First-principles data

Compound  Symmetry  Functional  Calculated band gap [eV]
LuTlPo2  No. 166  HSE06  0.87